DFT results

When tetragonal vanadium nickel arsenide (VNi₄As₂) (space group #136) is calculated with r2SCAN meta-GGA, the total spin moment is 0.00 μB/formula unit.
When triclinic C₁₀H₁₄Cd₂Cl₄CuN₄O₈ (space group #2) is calculated with r²SCAN+rVV10, the net moment per formula unit is 1.00 μB.